Computed values

* hexagonal SrNb₃O₆ (P6̄2m): DFT-r2SCAN total moment μ_tot 0.00 μB per formula unit
* Cu3Ni(OH)6Cl2 (R-3m): r2SCAN+U+rVV10 total moment μ_tot 0.00 μB per formula unit
* trigonal RbPuAu₂Sb₂ (P3̄m1): r2SCAN+rVV10 total moment μ_tot 0.00 μB per formula unit
* Bi3Se4 (R-3m): optB86b-vdW total moment μ_tot 0.00 μB per formula unit
* cubic HgCo₃Mn₄O₁₂ (Im3̄): PBE+U (remark: another spin order may be lower) total moment μ_tot 21.0 μB per formula unit
* antiperovskite Na₃HTe: DFT-r2SCAN total moment μ_tot 0.00 μB per formula unit
* rhombohedral KPdSb₂ (R3m): r2SCAN+rVV10 total moment μ_tot 0.00 μB per formula unit
* tetragonal PrNiAs₂ (P4/nmm): DFT-PBEsol (remark: 4f moments left out) total moment μ_tot 0.00 μB per formula unit
* Co3PdN (Pm-3m): DFT-r2SCAN total moment μ_tot 5.67 μB per formula unit
* orthorhombic LiCuUS₃ (Cmcm): DFT-r2SCAN total moment μ_tot 2.00 μB per formula unit
* triclinic Bi₇CrSb₂₄S₄₈ (P1): r2SCAN+rVV10 (remark: the magnetic order is undecided) total moment μ_tot 3.00 μB per formula unit
* monoclinic lead metagermanate (PbGeO₃) (P2₁/c): r2SCAN+rVV10 total moment μ_tot 0.00 μB per formula unit
* rhombohedral HoCsS₂ (R3̄m): PBEsol+SOC (remark: not the ground state) total moment μ_tot 3.87 μB per formula unit
* tetragonal MnCoTiSi₂ (I4̄m2): DFT-HSE06 (remark: another spin order may be lower) total moment μ_tot 4.72 μB per formula unit
* rhombohedral Sc₂Ru₃Co (R3̄m): PBEsol+SOC total moment μ_tot 0.48 μB per formula unit
* orthorhombic gadolinium orthoferrite (GdFeO₃) (Pnma): rev-vdW-DF2 (remark: in its own antiferromagnetic order) total moment μ_tot 0.00 μB per formula unit
* tetragonal cesium periodate (CsIO₄) (I4₁/a): DFT-r2SCAN total moment μ_tot 0.00 μB per formula unit
* half-Heusler GdPdBi: BLYP (remark: in its own antiferromagnetic order) total moment μ_tot 0.00 μB per formula unit
* tetragonal lanthanum ferrite (LaFeO₃) (P4mm): PBEsol+SOC total moment μ_tot 0.00 μB per formula unit
* rhombohedral CaThSb₂ (R3̄m): DFT-r2SCAN total moment μ_tot 0.00 μB per formula unit
* cubic TlCr₃F₁₀ (Fm3̄m): DFT-r2SCAN (remark: another spin order may be lower) total moment μ_tot 9.00 μB per formula unit
* Hf3VO8 (C222): DFT (LDA) (remark: another spin order may be lower) total moment μ_tot 1.00 μB per formula unit
* tetragonal Fe₄Co₄C (I4/mmm): DFT-r2SCAN total moment μ_tot 17.95 μB per formula unit
* Os2Pt2H (P-3m1): r2SCAN+rVV10 total moment μ_tot 0.00 μB per formula unit